{"formula": "Y2Cu2Al3", "sg": "C2/m", "xc": "r2SCAN", "CIELAB lightness L*": 79, "CIELAB a* (+ red, − green)": 1, "CIELAB b*": 3, "C* (CIELAB color)": 3}
{"formula": "a-Al0.5N0.5", "case": "germanium incorporated on the aluminum site (GeAl), mean over sites", "xc": "HSE06", "remark": "this method missed its lab check in oxides; a learned potential made the glass; only 2 of 6 sites gave a value", "vertical level position in the gap measured from E_V, charge change +1 to 0 [eV]": 3.45, "vertical transition level (+1 → 0), depth below the conduction band minimum [eV]": 0.09}
{"formula": "Ag4(SO4)Te", "sg": "P2_13", "xc": "r2SCAN", "remark": "signs depend on the cell's orientation", "ionic contribution to the clamped EO tensor element r41 [pm/V]": 0.69}
{"formula": "NiZn2In", "sg": "Cmcm", "xc": "r2SCAN", "magnitude of the Zn quadrupole coupling constant [MHz]": 14.4, "highest Zn NQR frequency [MHz]": 4.11, "principal component of the electric field gradient at the indium site [×10²¹ V/m²]": 19.1, "In-site field-gradient asymmetry parameter": 0.84, "magnitude of the In quadrupole coupling constant [MHz]": 356, "highest In NQR frequency [MHz]": 55.7}
{"formula": "copper selenophosphate", "sg": "Pmn2_1", "case": "selenium interstitial (Se_i), in the growth that favours it most", "xc": "r2SCAN with HSE06 band edges", "remark": "further charges may be stable", "midgap formation energy [eV]": 1.88}
{"formula": "germanium–Si0.78125Ge0.21875 heterointerface, pseudomorphic on Si0.03Ge0.97(001)", "xc": "HSE06+SOC", "barrier height for electrons going from Ge to Si0.78125Ge0.21875 [eV]": -0.590, "barrier height for holes going from Ge to Si0.78125Ge0.21875 [eV]": 0.430, "calculated bandgap of Ge [eV]": 0.715, "calculated bandgap of Si0.78125Ge0.21875 [eV]": 0.554}
{"formula": "MgBeTe2", "sg": "Pmn2_1", "case": "at 300 K", "xc": "r2SCAN+rVV10", "phononic part of the thermal conductivity for heat flow along the crystallographic a axis [W/m-K]": 16, "lattice thermal conductivity along [010] [W/m-K]": 12, "κ_L along c [W/m-K]": 13}
{"formula": "PbPaF7", "sg": "P2_1/m", "xc": "r2SCAN", "hole effective mass along the b axis [m_0]": 0.93, "hole mass m_h at 3 degrees from [101] [m_0]": 1.1, "hole mass m_h at 21 degrees from [10−1] [m_0]": 2.3}